Simulation summary

[revTPSS] FeB (iron monoboride) [I41/amd]: magnetic moment per formula unit = 1.38 μB
[r2SCAN+rVV10] Ag3I6Sb [R3]: net magnetic moment = 0.00 μB per formula unit